MgPtAl (#62) | DFT-r2SCAN | mean atoms-in-molecules (AIM) basin volume for Mg: 6.0 Å3 | mean atoms-in-molecules (AIM) basin volume for Pt: 37.0 Å3 | mean atoms-in-molecules (AIM) basin volume for Al: 7.4 Å3
C18H15Br2Sb (#43) | r2SCAN+rVV10 | mean atoms-in-molecules (AIM) basin volume for C: 11.9 Å3 | mean atoms-in-molecules (AIM) basin volume for Sb: 16.7 Å3 | mean atoms-in-molecules (AIM) basin volume for H: 6.9 Å3 | mean atoms-in-molecules (AIM) basin volume for Br: 39.0 Å3
SrAg2V4O12 (#125) | DFT-r2SCAN | mean atoms-in-molecules (AIM) basin volume for Ag: 18.6 Å3 | mean atoms-in-molecules (AIM) basin volume for Sr: 16.3 Å3 | mean atoms-in-molecules (AIM) basin volume for V: 7.6 Å3 | mean atoms-in-molecules (AIM) basin volume for O: 15.7 Å3
C14H15NO2 (#41) | r2SCAN+rVV10 | mean atoms-in-molecules (AIM) basin volume for C: 10.1 Å3 | mean atoms-in-molecules (AIM) basin volume for H: 6.4 Å3 | mean atoms-in-molecules (AIM) basin volume for O: 14.3 Å3 | mean atoms-in-molecules (AIM) basin volume for N: 13.4 Å3
beta-BiF3 | DFT-r2SCAN | mean atoms-in-molecules (AIM) basin volume for Bi: 15.7 Å3 | mean atoms-in-molecules (AIM) basin volume for F: 12.4 Å3
Ag7BiF12 (#148) | DFT-r2SCAN | mean atoms-in-molecules (AIM) basin volume for Ag: 18.1 Å3 | mean atoms-in-molecules (AIM) basin volume for Bi: 17.3 Å3 | mean atoms-in-molecules (AIM) basin volume for F: 13.7 Å3
Y2Ag2Al (Immm) | DFT-r2SCAN | mean atoms-in-molecules (AIM) basin volume for Y: 17.8 Å3 | mean atoms-in-molecules (AIM) basin volume for Ag: 28.3 Å3 | mean atoms-in-molecules (AIM) basin volume for Al: 21.5 Å3
ScO (#194) | DFT-r2SCAN | mean atoms-in-molecules (AIM) basin volume for Sc: 10.4 Å3 | mean atoms-in-molecules (AIM) basin volume for O: 11.7 Å3